DFT results

Calculations on tetragonal La$_3$Mn$_2$N$_3$P$_2$ in I4/mmm with MS-PBEl (remark: doubtful: it includes the strain energy of another functional's geometry) yield a formation enthalpy of -1.2 eV/atom.